DFT results

[r²SCAN+rVV10] K₂Li₂USe₄ (space group C2/m, no. 12): energy above hull = 0.0 meV/atom, cohesive energy = 3.98 eV/atom, density = 4.61 g/cm³, formation energy with spin-orbit coupling = -1.546 eV/atom
[r²SCAN+U] TlCdVF₆ (space group Imma, no. 74): energy above hull = 32 meV/atom, density = 5.76 g/cm³, formation energy with spin-orbit coupling = -2.666 eV/atom
[r²SCAN+rVV10] C₁₄H₂₀O₂ (space group P1̄, no. 2): energy above hull = 87 meV/atom, cohesive energy = 4.69 eV/atom, density = 1.23 g/cm³
[r²SCAN+rVV10] Cs₂CuCl₃ (space group C2/c, no. 15): energy above hull = 17 meV/atom, cohesive energy = 3.38 eV/atom, density = 3.81 g/cm³
[DFT-r2SCAN] Bi4MnS7 (space group C2/m): energy above hull = 7 meV/atom, cohesive energy = 3.29 eV/atom, density = 6.21 g/cm³, formation energy with spin-orbit coupling = -0.428 eV/atom
[DFT-r2SCAN] BaAg₂SiS₄ (space group I222, no. 23): energy above hull = 0.0 meV/atom, cohesive energy = 4.10 eV/atom, density = 4.56 g/cm³
[r²SCAN+U] KCr2SnO8 (space group P1): energy above hull = 97 meV/atom, density = 3.55 g/cm³, formation energy with spin-orbit coupling = -1.813 eV/atom
[r²SCAN+U] β-Sr₂CrO₄: energy above hull = 0.0 meV/atom, density = 4.70 g/cm³
[r²SCAN+rVV10] Tl2PuCl6 (space group C2/m): energy above hull = 0.0 meV/atom, cohesive energy = 3.58 eV/atom, density = 5.49 g/cm³, formation energy with spin-orbit coupling = -1.742 eV/atom
[DFT-r2SCAN] SrZn2WN4 (space group I-42m): energy above hull = 65 meV/atom, cohesive energy = 4.62 eV/atom, density = 7.02 g/cm³, formation energy with spin-orbit coupling = -0.630 eV/atom
[r²SCAN+U] Ba2YCr3O7 (space group Pmmm): energy above hull = 54 meV/atom, density = 5.99 g/cm³
[r²SCAN+rVV10] CaGe2Br6 (space group C2/m): energy above hull = 12 meV/atom, cohesive energy = 3.27 eV/atom, density = 4.07 g/cm³